First-principles data

r2SCAN with HSE06 band edges run on yttrium metaborate (YB₃O₆) (Ibam, no. 72), vacancy on the O sublattice (V_{O}), lattice site 16k, frac. coords. 0.15 0.4 0.15, growth environment most conducive to this defect finished: defect formation energy at the valence band maximum (q = +2) = -5.04 eV, defect formation energy at the valence band maximum (q = +1) = -0.73 eV, defect formation energy at the valence band maximum (q = 0) = 1.79 eV, defect formation energy at the valence band maximum (q = -1) = 7.78 eV, defect formation energy at the valence band maximum (q = -2) = 14.13 eV
r2SCAN+rVV10 run on C₁₈H₃₄N₄O₁₀U (P1̄, no. 2) finished: formation enthalpy = -0.43 eV/atom
r²SCAN run on Ag₂F₆Y (Immm, no. 71) finished: optical absorption per unit volume of a small spherical particle in water between 400 and 700 nm = 2.3 μm²/μm³, optical absorption per unit volume of a small spherical particle in water between 700 and 1350 nm = 3.9 μm²/μm³
r²SCAN run on As₂C₂Nb₃V (P3m1, no. 156) finished: DOS at EF = 0.40 per eV per atom
HSE06 + SOC run on Rb3(B12H12)Cl (R-3m), electrons finished: (PF/τ)_max (300 K) = 2.8 ×10¹⁰ W/(m K² s), (PF/τ)_max (600 K) = 9.9 ×10¹⁰ W/(m K² s), (PF/τ)_max (900 K) = 20 ×10¹⁰ W/(m K² s)
r2SCAN with HSE06 band edges run on ErNaS₂ (R3̄m, no. 166), vacancy on the S sublattice (V_{S}), at the allowed chemical potentials that minimize its formation energy (remark: further charges may be stable) finished: defect formation energy E^f for a mid-gap Fermi level = -0.31 eV
isotropic Eliashberg theory in PBEsol run on B₆Mg₂Ti (P6/mmm, no. 191) finished: superconducting transition temperature from isotropic Eliashberg theory = 0.6 K
r²SCAN run on BiRhSe (P2₁3, no. 198) finished: frequency of the highest phonon mode = 227 cm⁻¹, highest longitudinal-optic mode frequency at the Brillouin zone centre = 227 cm⁻¹, average phonon frequency ⟨ω⟩ = 151 cm⁻¹, Debye temperature from the first moment of the phonon density of states = 289 K, largest gap in the phonon spectrum = 23 cm⁻¹, zero-point energy = 28.0 meV per atom